crystal; space group; functional; result
Pd4InAl3; R-3m; r²SCAN; "energy above the convex hull 56 meV per atom; atomisation energy per atom 4.48 eV atom⁻¹; density of states at the Fermi level 0.32 per eV per atom; γ_band 5.92 mJ/(mol K²); calculated density 8.55 g/cc"
LaSc₂MgCu₄; R3̄m; r²SCAN; "energy above the convex hull 86 meV per atom; atomisation energy per atom 3.80 eV atom⁻¹; density of states at the Fermi level 0.65 per eV per atom; γ_band 12.16 mJ/(mol K²); calculated density 5.52 g/cc"
FeNi₃; P6̄m2; r²SCAN; "energy above the convex hull 127 meV per atom; atomisation energy per atom 4.66 eV atom⁻¹; density of states at the Fermi level 0.75 per eV per atom; γ_band 7.08 mJ/(mol K²); calculated density 8.87 g/cc"
HfZrMo; I4mm; r²SCAN; "energy above the convex hull 119 meV per atom; atomisation energy per atom 5.87 eV atom⁻¹; density of states at the Fermi level 1.08 per eV per atom; γ_band 7.68 mJ/(mol K²); calculated density 10.03 g/cc; formation energy per atom including spin-orbit coupling 0.018 eV atom⁻¹"
Cu₃Ag; C2/m; r²SCAN; "energy above the convex hull 88 meV per atom; atomisation energy per atom 3.55 eV atom⁻¹; density of states at the Fermi level 0.29 per eV per atom; γ_band 2.76 mJ/(mol K²); calculated density 9.57 g/cc"
InLaPd₂; R3̄m; PBEsol+DMFT; Sommerfeld parameter γ 5.176 mJ/(mol K²)
TaVNi; Imma; r²SCAN; "energy above the convex hull 50 meV per atom; atomisation energy per atom 5.94 eV atom⁻¹; density of states at the Fermi level 1.10 per eV per atom; γ_band 7.77 mJ/(mol K²); calculated density 11.67 g/cc; formation energy per atom including spin-orbit coupling -0.183 eV atom⁻¹"
Ca₄AuZn₃; Pmm2; r²SCAN; "energy above the convex hull 20 meV per atom; atomisation energy per atom 2.43 eV atom⁻¹; density of states at the Fermi level 0.68 per eV per atom; γ_band 12.80 mJ/(mol K²); calculated density 4.43 g/cc; formation energy per atom including spin-orbit coupling -0.415 eV atom⁻¹"
MoIr3; Pm-3m; PBEsol+DMFT; Sommerfeld parameter γ 8.088 mJ/(mol K²)
MgIr₅Ga₄; P4/mmm; r²SCAN; "energy above the convex hull 32 meV per atom; atomisation energy per atom 5.36 eV atom⁻¹; density of states at the Fermi level 0.15 per eV per atom; γ_band 3.6 mJ/(mol K²); calculated density 15.02 g/cc; formation energy per atom including spin-orbit coupling -0.460 eV atom⁻¹"
K₄CdP₂; R3̄m; PBEsol; third-law entropy at 298.15 K 298.06 J/(mol K)
Ca₂MgCo₂; C2/m; PBEsol+DMFT; Sommerfeld parameter γ 42.805 mJ/(mol K²)
TaCo₂B₂; I4/mmm; PBEsol+DMFT; Sommerfeld parameter γ 7.575 mJ/(mol K²)
TiGe; Pnma; r2SCAN, harmonic, at constant volume; constant-volume heat capacity at 298 K (r2SCAN, harmonic approximation) 45.4 J/(mol K)
Hf₂NiRuSb₂; I4̄2d; r²SCAN; "Cv (T = 50 K) 41.4 J/(mol K); Cv (T = 100 K) 97.8 J/(mol K); Cv (T = 200 K) 133.2 J/(mol K); Cv (T = 298 K) 141.6 J/(mol K); Cv (T = 600 K) 147.6 J/(mol K); Cv (T = 1000 K) 148.8 J/(mol K)"
normal spinel MgIn₂O₄; -; a learned potential, harmonic, on a structure that the potential relaxed and DFT didn't; "ω_upper/ω_lower of the lowest phonon gap (MLIP, 1 if none) 1; zero-point vibrational energy (ZPVE) from a machine-learning interatomic potential 65.5 meV per atom; vibrational contribution to the entropy at T = 298 K (ML potential) 128.1 J/(mol K)"